Calculated properties

TlBiBrCl5 (space group C2/m)
functional: vdW-DF3-opt2
cell volume V (Z = 2): 466.4 Å³

Ag2MnV2Se6 (space group C2/m)
functional: r²SCAN
unit cell volume (Z = 2): 512.6 Å³

MgCd3Hg2Zn2Te8 (space group C2)
functional: GGA-PBE
cell volume V: 1099 Å³
number of atoms in the cell: 32

AgAl (space group P4mm)
functional: PET-OMat-S (machine-learned potential)
unit cell volume (Z = 4): 135.4 Å³